First-principles data

## silver cadmium tin selenide Ag₂CdSnSe₄ (I-42m)
PET-MAD-S 1.6 (machine-learned potential) results
volume of the conventional unit cell (Z = 2): 448.1 Å³

## Ti₂CS MAX phase
vdW-DF3-opt2 results
volume of the conventional unit cell: 98.32 Å³
number of atoms in the cell: 8

## NiCo3Ge3Si (R3)
DFT (PBEsol) results
volume of the conventional unit cell (hexagonal axes): 280.7 Å³
number of formula units Z: 3

## C₁₁H₁₅N₅O₂ (P-1)
r2SCAN+rVV10 results
volume of the conventional unit cell (Z = 2): 561.7 Å³
volume per atom: 8.510 Å³

## Cs₂ZnGe₃S₈ (P2₁/c)
r2SCAN-L results
remark: it relaxed far from the starting structure
volume of the conventional unit cell: 1593 Å³
number of atoms in the cell: 56

## RbBaI3 (Pnma)
PET-MAD-S 1.6 (machine-learned potential) results
volume of the conventional unit cell (20 atoms): 944.6 Å³
volume per atom: 47.23 Å³

## tantalum nickel arsenide TaNi₇As₂ (I4/mmm)
DFT (PBEsol) results
volume of the conventional unit cell (Z = 2): 252.9 Å³

## Ca₃Fe₃(AsO₄)₄ (P2₁/c)
r2SCAN+U results
volume of the conventional unit cell: 711.9 Å³
number of formula units Z: 2

## zirconium nitride Zr₃N (P6₃22)
PET-OMat-S (machine-learned potential) results
volume of the conventional unit cell: 145.9 Å³
number of formula units Z: 2

## KNbO3 (Amm2)
WC results
volume of the conventional unit cell (10 atoms): 128.8 Å³

## Ru
CHGNet 0.3.0 (machine-learned potential) results
volume of the conventional unit cell: 27.92 Å³
number of atoms in the cell: 2
volume per atom: 13.96 Å³

## GeBi₂Sb₂Se₇ (P3m1)
rev-vdW-DF2 results
volume of the conventional unit cell: 324.5 Å³
number of formula units Z: 1
volume per atom: 27.04 Å³

## Mg₃S₂Se (P3m1)
MACE-MPA-0 (machine-learned potential) results
volume of the conventional unit cell (Z = 1): 147.7 Å³

## gallium aluminum nitride GaAlN₂ (P3m1)
DFT-LDA results
volume of the conventional unit cell: 42.57 Å³
number of formula units Z: 1

## Na3Co2FeO6 (C2/m)
r2SCAN meta-GGA results
volume of the conventional unit cell (Z = 2): 232.6 Å³
volume per atom: 9.690 Å³

## intermetallic Ta₄Os (I4/m)
r2SCAN meta-GGA results
volume of the conventional unit cell (Z = 2): 170.7 Å³
volume per atom: 17.07 Å³

## CrRuSbO7 (C2221)
r2SCAN+U+rVV10 results
volume of the conventional unit cell (Z = 12): 1280 Å³

## cesium beryllium arsenide CsBeAs (P4/nmm)
WC results
volume of the conventional unit cell: 154.4 Å³
number of atoms in the cell: 6

## Hf₂CSb (P6₃/mmc)
TPSS results
volume of the conventional unit cell: 138.1 Å³
number of atoms in the cell: 8

## magnesium calcium zinc oxide MgCa₂Zn₂O₅ (R3m)
DFT (PBE) results
volume of the conventional unit cell (hexagonal axes, 30 atoms): 435.3 Å³
volume per atom: 14.51 Å³

## sodium mercury iodide Na₂HgI₄ (I-42m)
r2SCAN+rVV10 results
volume of the conventional unit cell (14 atoms): 561.8 Å³

## HfTi3Si4 (Pm)
DFT (PBEsol) results
volume of the conventional unit cell (8 atoms): 120.8 Å³

## rock salt SrS
DFT (PBE) results
volume of the conventional unit cell: 222.8 Å³
number of formula units Z: 4

## La₂HfN₂S₂ (I4/mmm)
r2SCAN meta-GGA results
volume of the conventional unit cell: 265.6 Å³
number of formula units Z: 2

## GeSn₄SiN₈ (Pm)
PET-OMAD-S (machine-learned potential) results
volume of the conventional unit cell: 206.5 Å³
number of formula units Z: 1

## Al4SeS3 (P3m1)
PBE+D3(BJ) results
volume of the conventional unit cell (8 atoms): 177.4 Å³

## zirconium tin selenide ZrSnSe₄ (P2/m)
PBE+D3(BJ) results
volume of the conventional unit cell: 151.2 Å³
number of atoms in the cell: 6
volume per atom: 25.19 Å³

## indium manganese iodide InMnI₃ (C2/m)
r2SCAN+rVV10 results
volume of the conventional unit cell: 788.2 Å³
number of formula units Z: 4

## niobium cobalt silicide NbCoSi (R-3m)
r2SCAN meta-GGA results
volume of the conventional unit cell (hexagonal axes): 271.9 Å³
number of atoms in the cell: 18

## BaTa2O6 (P-31m)
SevenNet-l3i5 (machine-learned potential) results
volume of the conventional unit cell (Z = 1): 145.0 Å³

## Rb₇SmFe₆O₂(PO₄)₈ (P-1)
r2SCAN+U results
volume of the conventional unit cell: 830.5 Å³
number of formula units Z: 1
volume per atom: 14.83 Å³

## intermetallic PtAu (P4/mmm)
SevenNet-l3i5 (machine-learned potential) results
volume of the conventional unit cell: 33.48 Å³
number of atoms in the cell: 2